{"formula": "rhombohedral Sb2Te3 (0001) with a cubic Ir (111) overlayer", "xc": "r2SCAN+rVV10", "remark": "this method failed a lab check: work of separation", "work of separation [J/m²]": 1.75}
{"formula": "orthorhombic AuSn4 (001) with a trigonal Ta2C (10-10) overlayer", "xc": "r2SCAN+rVV10", "work of separation [J/m²]": 3.03, "shortest distance across [Å]": 2.36, "contact potential [eV]": -0.43}
{"formula": "P-31m Ta2N(0001) on Fm-3m ZrB12(111)", "xc": "r2SCAN+rVV10", "work of separation [J/m²]": 8.69, "shortest distance across [Å]": 2.38, "contact potential [eV]": -1.12}
{"formula": "orthorhombic BiInO3 (010) with a tetragonal Cu2HgSiTe4 (110) overlayer", "xc": "r2SCAN+rVV10", "work of separation [J/m²]": 0.67, "shortest distance across [Å]": 1.88}